Simulation summary

Calculations on InSnTe (space group #166) with r²SCAN+rVV10 yield a volume of the conventional unit cell (hexagonal axes) of 645.1 Å³, a number of atoms in the cell of 18 and a volume per atom of 35.84 Å³. Calculations on CsZnTlCl<sub>4</sub> (space group #107) with DFT-HSE06 yield a unit-cell volume of 433.2 Å³ and a number of formula units Z of 2. With SevenNet-l3i5 (machine-learned potential), we obtain for Ca2AlTaO6 (space group Fm-3m) a cell volume of 464.2 Å³ and a number of formula units Z of 4. Calculations on Li<sub>2</sub>FeO<sub>3</sub> (space group #36) with r²SCAN+U yield a unit cell volume of 256.1 Å³, a number of formula units Z of 4 and a volume per atom of 10.67 Å³. Calculations on Zr<sub>5</sub>WZn<sub>2</sub> (space group #139) with DFT-r2SCAN yield a unit cell volume of 312.3 Å³ and a number of formula units Z of 2. With r²SCAN+U, we obtain for MnF3 (space group R-3) a unit cell volume (hexagonal axes) of 320.9 Å³ and a number of atoms in the cell of 24. With DFT-HSE06, we obtain for TaCu<sub>5</sub> (space group #189) a conventional cell volume (6 atoms) of 77.61 Å³. With DFT-PBE, we obtain for ZnBeS<sub>2</sub> (space group #33) a unit cell volume (Z = 4) of 273.6 Å³ and a volume per atom of 17.10 Å³.